We ran DFT (r2SCAN) on NbVMoRu (space group P4mm, tetragonal) and found that its unscreened plasma energy of the conduction electrons is 4.28 eV, its lowest principal unscreened plasma frequency is 3.95 eV, its energy of the lowest plasmon mode is 11.07 eV, its plasmonic figure of merit −ε′/ε″ at 633 nm is 0.06, its total solar absorptance of an opaque surface is 34 % and its visible light transmittance of a 10 nm film is 12 %. When Ag₄BiP₁₀ (space group R3m, rhombohedral) is calculated with DFT (r2SCAN), the unscreened plasma energy of the conduction electrons is 2.14 eV, the lowest principal unscreened plasma frequency is 1.48 eV, the energy of the lowest plasmon mode is 16.90 eV, the threshold photon energy ħω_ib for interband absorption is 0.40 eV, the total solar absorptance of an opaque surface is 64 % and the visible light transmittance of a 10 nm film is 41 %.